DFT results

With rVV10, we obtain for HgTeSeS in C2/m, No. 12 (remark: doubtful: the cell and its end members may not have kept one structure) an energy of mixing from HgTeSe2 and HgTeS2 in the C2/m structure of 4.005 meV/atom.